Computed values

| Crystal | Space group | Case | Method | Change of the net moment by a vacancy [μB] |
|---|---|---|---|---|
| orthorhombic Li2PdO2 | Immm | neutral O vacancy (V(O)) | r2SCAN | 0.00 |
| orthorhombic CaV2O4 | Fddd | neutral vanadium vacancy (Vac(V)) | r2SCAN+U | 3 |
| triclinic LiBTeO5 | P-1 | neutral O vacancy (V(O)) | r2SCAN | 0.00 |
| orthorhombic Ba2Ta2O7 | Cmcm | neutral O vacancy (V(O)) | r2SCAN | 1.99 |
| tetragonal ordered Hg0.2Cd0.8Te0.2Se0.8 | I-4 | neutral Cd vacancy (V(Cd)) | r2SCAN+rVV10 | 0.00 |
| rhombohedral Ag3Ir4O14 | R-3m | neutral O vacancy (V(O)) | r2SCAN | 0.00 |